DFT results

crystal	space group	case	theory	remark	top optical phonon [cm-1]
platinum germanide (PtGe2)	Pnnm	biaxially strained by -1% in the (001) plane	r2SCAN	without LO-TO splitting	251
TaFeAuAl intermetallic	F-43m	-	PET-OMat-S (machine-learned potential)	not the ground state; without LO-TO splitting	240